When W2Ir3Co3 (P-6m2, No. 187) ((11-20) in-plane biaxial strain of +1.5%) is calculated with PBEsol+DMFT, the γ is 26.968 mJ/(mol K²).
We ran r2SCAN meta-GGA on Zr2Ru5AlSi2 (P4/mbm, No. 127) and found that its energy above the ground-state hull is 0.0 meV/atom, its cohesive energy is 6.37 eV per atom, its DOS at EF is 0.32 per eV per atom, its bare linear specific-heat coefficient γb is 7.5 mJ/(mol K²) and its density is 8.55 g/cc.